Computed values

Al2ZnGeN4 in No. 31 by G₀W₀@r2SCAN (with r2SCAN's spin-orbit coupling added) => smallest direct bandgap in single-shot GW (G₀W₀) with spin–orbit effects 4.84 eV, calculated ΔEg (direct minus fundamental, SOC-corrected G0W0) 0.00 eV